Simulation summary

[r2SCAN] Pd6PtAu5 in Immm: formation energy = -0.07 eV atom⁻¹
[r2SCAN+rVV10] InGaSe (In content 25%) in P63/mmc, randomly mixed alloy: formation energy = -0.66 eV atom⁻¹